Computed values

Au15AgIn4 [P4/mmm], neutral Au-on-In antisite (site 1 of 2), 40-atom cell, from the pure elements
functional: BEEF-vdW
remark: doubtful: it includes the strain energy of another functional's geometry
formation energy: 0.09 eV

Cd4 Hg1 Se1 Te4 [I-4m2]
functional: PET-OMAD-S (machine-learned potential)
formation energy: -0.36 eV/atom

TiGe2 [P6222]
functional: r2SCAN
percent change of axes for 1 percent of volume (a): 0.37
percent change of axes for 1 percent of volume (c): 0.26

Mg2C3 [C2/m], at 300 K
functional: r2SCAN
cubic forces at classical thermal displacements percent of harmonic: 16
four phonon percent of heat carrying phonons scattering: 9
tunnelling percent of conductivity: 2

Sr₂Bi₂O₅ (strontium bismuth oxide) [Pnma], (100) slab, O termination above Bi, from the bulk band edges
functional: HSE06
surface ionization energy: 5.58 eV

Ag2Al2Te3S [C2], N on Te's site, site 2a at 0 0.7 0, in the growth that favours it most
functional: r2SCAN+rVV10 with HSE06 band edges
formation energy with Fermi level at valence band top (charge 0): 3.46 eV
formation energy with Fermi level at valence band top (charge -1): 3.53 eV

As2 Bi6 Sb1 Sn3 [C2/m]
functional: r2SCAN
formation energy: 0.12 eV/atom

Zr₈Ti intermetallic [I4/mmm]
functional: r2SCAN
states at the Fermi level per eV per atom of its element (Zr 4d): 1.22
states at the Fermi level per eV per atom of its element (Ti 3d): 1.51

Y₄Bi₃ intermetallic [I-43d]
functional: r2SCAN+rVV10
field gradient Vzz (Y): 0.67 ×10²¹ V/m²
field gradient's asymmetry (Y): 0.00
field gradient Vzz (Bi): 15.3 ×10²¹ V/m²
field gradient's asymmetry (Bi): 0.00
quadrupole coupling size (Bi): 156 MHz
highest NQR line (Bi): 26.1 MHz

ScHf₂N₃ (scandium hafnium nitride) [P-3m1], spin-orbit: if heavy
functional: Ziman's formula (on r2SCAN's electron-phonon coupling, with PBEsol's spin-orbit correction)
rise of the phonon-limited resistivity with temperature at 300 K in r2SCAN, with any correction for spin-orbit coupling: 0.436 % per K

Cr₂TiO₄ (chromium titanium oxide) [Fddd], V_Cr⁰ defect, supercell of 28 atoms
functional: PBEsol+DMFT
largest lasting moment of a d shell in the paramagnet: 3.867 μB
largest instantaneous moment of a d shell: 3.932 μB

atokite (Pd₃Sn)
functional: r2SCAN
lattice constant a: 4.001 Å
density: 11.36 g/cm³
mean distance to the nearest neighbour: 2.829 Å
shortest distance from Pd to its first shell of neighbours: 2.829 Å
longest distance from Pd to its first shell of neighbours: 2.829 Å
experiment: a = 3.968 Å (297 K, X-ray diffraction)

As1 Cr1 S4 [C2/m], input structure: variant 1 in space group C2/m
functional: HSE06
net magnetic moment: 0.50 μB/atom

TlNiMnSe3 [P21/m]
functional: r2SCAN
states at the Fermi level: 0.44 per eV per atom

BiGaCl₆ (bismuth gallium chloride) [R-3]
functional: r2SCAN
remark: doubtful
hole mass (harmonic mean over directions): 1.537 m_e

Fe1 Mn1 O12 P3 Ti1 [R3c], absolute temperature 300 K
functional: r2SCAN+U
frequency below which heat is carried in 100 nm grains (50%): 72 cm-1
frequency below which heat is carried in 100 nm grains (90%): 216 cm-1